At the r²SCAN level, UCoP2 (P4/nmm, #129) shows an orbital-resolved DOS at E_F for U 6d (eV⁻¹ per U atom) of 0.17, an orbital-resolved DOS at E_F for U 5f (eV⁻¹ per U atom) of 1.64, an orbital-resolved DOS at E_F for Co 3d (eV⁻¹ per Co atom) of 0.29 and an orbital-resolved DOS at E_F for P 3p (eV⁻¹ per P atom) of 0.11. According to r²SCAN, LaRh2Sn2 (I4/mmm, #139) has an orbital-resolved DOS at E_F for La 5d (eV⁻¹ per La atom) of 0.82, an orbital-resolved DOS at E_F for La 4f (eV⁻¹ per La atom) of 0.091, an orbital-resolved DOS at E_F for Rh 4d (eV⁻¹ per Rh atom) of 0.63, an orbital-resolved DOS at E_F for Sn 5s (eV⁻¹ per Sn atom) of 0.027 and an orbital-resolved DOS at E_F for Sn 5p (eV⁻¹ per Sn atom) of 0.33. According to r²SCAN, MgMn4Pd5 (Pmmm) has an orbital-resolved DOS at E_F for Mn 3d (eV⁻¹ per Mn atom) of 0.11 and an orbital-resolved DOS at E_F for Pd 4d (eV⁻¹ per Pd atom) of 0.046. According to r²SCAN, HfNi2Cu (I4/mmm, #139) has an orbital-resolved DOS at E_F for Hf 5d (eV⁻¹ per Hf atom) of 0.58, an orbital-resolved DOS at E_F for Ni 3d (eV⁻¹ per Ni atom) of 0.22 and an orbital-resolved DOS at E_F for Cu 3d (eV⁻¹ per Cu atom) of 0.094. At the r²SCAN level, Zn7Ga5 (C2/m, #12) shows an orbital-resolved DOS at E_F for Zn 3d (eV⁻¹ per Zn atom) of 0.010, an orbital-resolved DOS at E_F for Ga 4s (eV⁻¹ per Ga atom) of 0.094 and an orbital-resolved DOS at E_F for Ga 4p (eV⁻¹ per Ga atom) of 0.31. At the r²SCAN level, MgPd2Al9 (I4_1/amd, #141) shows an orbital-resolved DOS at E_F for Pd 4d (eV⁻¹ per Pd atom) of 0.12 and an orbital-resolved DOS at E_F for Al 3p (eV⁻¹ per Al atom) of 0.18. According to r²SCAN, La2RhPt4Ga3 (P-4m2, #115) has an orbital-resolved DOS at E_F for La 5d (eV⁻¹ per La atom) of 0.70, an orbital-resolved DOS at E_F for La 4f (eV⁻¹ per La atom) of 0.10, an orbital-resolved DOS at E_F for Rh 4d (eV⁻¹ per Rh atom) of 1.62, an orbital-resolved DOS at E_F for Pt 5d (eV⁻¹ per Pt atom) of 0.31, an orbital-resolved DOS at E_F for Ga 4s (eV⁻¹ per Ga atom) of 0.13 and an orbital-resolved DOS at E_F for Ga 4p (eV⁻¹ per Ga atom) of 0.43. According to r²SCAN, Mg4GaSn (C2/m, #12) has an orbital-resolved DOS at E_F for Ga 4s (eV⁻¹ per Ga atom) of 0.091, an orbital-resolved DOS at E_F for Ga 4p (eV⁻¹ per Ga atom) of 0.39, an orbital-resolved DOS at E_F for Sn 5s (eV⁻¹ per Sn atom) of 0.061 and an orbital-resolved DOS at E_F for Sn 5p (eV⁻¹ per Sn atom) of 0.33. At the r²SCAN level, Ni2Pt3Cu (P4/mmm, #123) shows an orbital-resolved DOS at E_F for Ni 3d (eV⁻¹ per Ni atom) of 1.18, an orbital-resolved DOS at E_F for Pt 5d (eV⁻¹ per Pt atom) of 0.56 and an orbital-resolved DOS at E_F for Cu 3d (eV⁻¹ per Cu atom) of 0.27. At the r²SCAN level, Mg5Ga2Sn2 (Cmce) shows an orbital-resolved DOS at E_F for Ga 4s (eV⁻¹ per Ga atom) of 0.070, an orbital-resolved DOS at E_F for Ga 4p (eV⁻¹ per Ga atom) of 0.70, an orbital-resolved DOS at E_F for Sn 5s (eV⁻¹ per Sn atom) of 0.055 and an orbital-resolved DOS at E_F for Sn 5p (eV⁻¹ per Sn atom) of 0.54. According to r²SCAN, YFe6Al6 (Immm, #71) has an orbital-resolved DOS at E_F for Y 4d (eV⁻¹ per Y atom) of 0.41, an orbital-resolved DOS at E_F for Fe 3d (eV⁻¹ per Fe atom) of 0.58 and an orbital-resolved DOS at E_F for Al 3p (eV⁻¹ per Al atom) of 0.24. According to r²SCAN, Ta5Mo4Ni (P4/mmm, #123) has an orbital-resolved DOS at E_F for Ta 5d (eV⁻¹ per Ta atom) of 0.51, an orbital-resolved DOS at E_F for Mo 4d (eV⁻¹ per Mo atom) of 0.63 and an orbital-resolved DOS at E_F for Ni 3d (eV⁻¹ per Ni atom) of 0.53. At the r²SCAN level, YbFe2Al10 (Cmcm, #63) shows an orbital-resolved DOS at E_F for Yb 5d (eV⁻¹ per Yb atom) of 0.28, an orbital-resolved DOS at E_F for Yb 4f (eV⁻¹ per Yb atom) of 0.90, an orbital-resolved DOS at E_F for Fe 3d (eV⁻¹ per Fe atom) of 0.78 and an orbital-resolved DOS at E_F for Al 3p (eV⁻¹ per Al atom) of 0.16. According to r²SCAN, Y2RhSe (Cmcm, #63) has an orbital-resolved DOS at E_F for Y 4d (eV⁻¹ per Y atom) of 0.81, an orbital-resolved DOS at E_F for Rh 4d (eV⁻¹ per Rh atom) of 0.36 and an orbital-resolved DOS at E_F for Se 4p (eV⁻¹ per Se atom) of 0.085. According to r²SCAN, Y2HfAu6 (C2/m, #12) has an orbital-resolved DOS at E_F for Y 4d (eV⁻¹ per Y atom) of 0.57, an orbital-resolved DOS at E_F for Hf 5d (eV⁻¹ per Hf atom) of 0.72 and an orbital-resolved DOS at E_F for Au 5d (eV⁻¹ per Au atom) of 0.049. According to r²SCAN, La8Ru3Rh2 (C2/m, #12) has an orbital-resolved DOS at E_F for La 5d (eV⁻¹ per La atom) of 0.32, an orbital-resolved DOS at E_F for La 4f (eV⁻¹ per La atom) of 0.029, an orbital-resolved DOS at E_F for Ru 4d (eV⁻¹ per Ru atom) of 0.14 and an orbital-resolved DOS at E_F for Rh 4d (eV⁻¹ per Rh atom) of 0.073. At the r²SCAN level, Mn5Fe5Ga2 (C2/m, #12) shows an orbital-resolved DOS at E_F for Mn 3d (eV⁻¹ per Mn atom) of 0.43, an orbital-resolved DOS at E_F for Fe 3d (eV⁻¹ per Fe atom) of 0.55, an orbital-resolved DOS at E_F for Ga 4s (eV⁻¹ per Ga atom) of 0.035 and an orbital-resolved DOS at E_F for Ga 4p (eV⁻¹ per Ga atom) of 0.24. According to r²SCAN, Co3Ni2Ga3 (Pm, #6) has an orbital-resolved DOS at E_F for Co 3d (eV⁻¹ per Co atom) of 0.61, an orbital-resolved DOS at E_F for Ni 3d (eV⁻¹ per Ni atom) of 0.49, an orbital-resolved DOS at E_F for Ga 4s (eV⁻¹ per Ga atom) of 0.035 and an orbital-resolved DOS at E_F for Ga 4p (eV⁻¹ per Ga atom) of 0.19. At the r²SCAN level, L11 CoPt (R-3m) shows an orbital-resolved DOS at E_F for Co 3d (eV⁻¹ per Co atom) of 1.13 and an orbital-resolved DOS at E_F for Pt 5d (eV⁻¹ per Pt atom) of 0.46. At the r²SCAN level, Mo6Co7 mu phase shows an orbital-resolved DOS at E_F for Mo 4d (eV⁻¹ per Mo atom) of 0.79 and an orbital-resolved DOS at E_F for Co 3d (eV⁻¹ per Co atom) of 0.80. According to r²SCAN, CrFe7Al4 (P-3m1, #164) has an orbital-resolved DOS at E_F for Cr 3d (eV⁻¹ per Cr atom) of 0.90, an orbital-resolved DOS at E_F for Fe 3d (eV⁻¹ per Fe atom) of 0.56 and an orbital-resolved DOS at E_F for Al 3p (eV⁻¹ per Al atom) of 0.16. At the r²SCAN level, Y3TiFe8 (R3m, #160) shows an orbital-resolved DOS at E_F for Y 4d (eV⁻¹ per Y atom) of 0.31, an orbital-resolved DOS at E_F for Ti 3d (eV⁻¹ per Ti atom) of 0.29 and an orbital-resolved DOS at E_F for Fe 3d (eV⁻¹ per Fe atom) of 0.36. According to r²SCAN, Y2ScZrP4 (P2/m, #10) has an orbital-resolved DOS at E_F for Y 4d (eV⁻¹ per Y atom) of 0.23, an orbital-resolved DOS at E_F for Sc 3d (eV⁻¹ per Sc atom) of 0.25, an orbital-resolved DOS at E_F for Zr 4d (eV⁻¹ per Zr atom) of 0.50 and an orbital-resolved DOS at E_F for P 3p (eV⁻¹ per P atom) of 0.080. According to r²SCAN, ordered CoIn0.2Ga0.8 (P4/mmm, #123) has an orbital-resolved DOS at E_F for Co 3d (eV⁻¹ per Co atom) of 0.38, an orbital-resolved DOS at E_F for In 5s (eV⁻¹ per In atom) of 0.013, an orbital-resolved DOS at E_F for In 5p (eV⁻¹ per In atom) of 0.12, an orbital-resolved DOS at E_F for Ga 4s (eV⁻¹ per Ga atom) of 0.007 and an orbital-resolved DOS at E_F for Ga 4p (eV⁻¹ per Ga atom) of 0.075. According to r²SCAN, Yb2Pd2Cd (P4/mbm, #127) has an orbital-resolved DOS at E_F for Yb 5d (eV⁻¹ per Yb atom) of 0.42, an orbital-resolved DOS at E_F for Yb 4f (eV⁻¹ per Yb atom) of 1.60, an orbital-resolved DOS at E_F for Pd 4d (eV⁻¹ per Pd atom) of 0.16 and an orbital-resolved DOS at E_F for Cd 4d (eV⁻¹ per Cd atom) of 0.011. At the r²SCAN level, La2Mg6Sn3 (P-62m) shows an orbital-resolved DOS at E_F for La 5d (eV⁻¹ per La atom) of 0.34, an orbital-resolved DOS at E_F for La 4f (eV⁻¹ per La atom) of 0.044, an orbital-resolved DOS at E_F for Sn 5s (eV⁻¹ per Sn atom) of 0.010 and an orbital-resolved DOS at E_F for Sn 5p (eV⁻¹ per Sn atom) of 0.099. At the r²SCAN level, V2WRu (Fm-3m, #225) shows an orbital-resolved DOS at E_F for V 3d (eV⁻¹ per V atom) of 0.35, an orbital-resolved DOS at E_F for W 5d (eV⁻¹ per W atom) of 0.22 and an orbital-resolved DOS at E_F for Ru 4d (eV⁻¹ per Ru atom) of 0.16. According to r²SCAN, UTeF (P-6m2, #187) has an orbital-resolved DOS at E_F for U 6d (eV⁻¹ per U atom) of 0.014, an orbital-resolved DOS at E_F for U 5f (eV⁻¹ per U atom) of 0.13, an orbital-resolved DOS at E_F for Te 5s (eV⁻¹ per Te atom) of 0.00, an orbital-resolved DOS at E_F for Te 5p (eV⁻¹ per Te atom) of 0.008 and an orbital-resolved DOS at E_F for F 2p (eV⁻¹ per F atom) of 0.001. According to r²SCAN, CaCu5Al7 (Imm2, #44) has an orbital-resolved DOS at E_F for Ca 3d (eV⁻¹ per Ca atom) of 0.33, an orbital-resolved DOS at E_F for Cu 3d (eV⁻¹ per Cu atom) of 0.072 and an orbital-resolved DOS at E_F for Al 3p (eV⁻¹ per Al atom) of 0.23. According to r²SCAN, SrNiCuSi (P-6m2, #187) has an orbital-resolved DOS at E_F for Sr 4d (eV⁻¹ per Sr atom) of 0.37, an orbital-resolved DOS at E_F for Ni 3d (eV⁻¹ per Ni atom) of 0.58, an orbital-resolved DOS at E_F for Cu 3d (eV⁻¹ per Cu atom) of 0.11 and an orbital-resolved DOS at E_F for Si 3p (eV⁻¹ per Si atom) of 0.48. At the r²SCAN level, Y6Co2Ge (Immm, #71) shows an orbital-resolved DOS at E_F for Y 4d (eV⁻¹ per Y atom) of 0.69, an orbital-resolved DOS at E_F for Co 3d (eV⁻¹ per Co atom) of 0.42, an orbital-resolved DOS at E_F for Ge 4s (eV⁻¹ per Ge atom) of 0.019 and an orbital-resolved DOS at E_F for Ge 4p (eV⁻¹ per Ge atom) of 0.12. At the r²SCAN level, ZrFeC (P-62m, #189) shows an orbital-resolved DOS at E_F for Zr 4d (eV⁻¹ per Zr atom) of 0.30, an orbital-resolved DOS at E_F for Fe 3d (eV⁻¹ per Fe atom) of 0.57 and an orbital-resolved DOS at E_F for C 2p (eV⁻¹ per C atom) of 0.15.